DFT results

Q: What does r2SCAN meta-GGA give for monoclinic ordered K0.5Na0.5BeF3 (C2/c)?
A: The single-crystal elastic constant C44 is 24.7 GPa, the single-crystal elastic constant C55 is 23.2 GPa, the single-crystal elastic constant C66 is 28.7 GPa, the single-crystal elastic constant C15 is 0.8 GPa, the single-crystal elastic constant C25 is -5.6 GPa and the single-crystal elastic constant C35 is 13.3 GPa.

Task: estimate the vdW-DF2 result for tetragonal Zn3AuSr (I4mm).
Answer: N(E) within ~0.2 eV of EF 0.545 states/eV per atom